DFT results

crystal & symmetry & method & Sommerfeld coefficient γ [mJ/(mol K²)] \\
\hline
zirconium ruthenium platinum silicide Zr$_{2}$RuPt$_{3}$Si$_{4}$ & P$\bar{4}$m2 & PBEsol+DMFT & 7.99 \\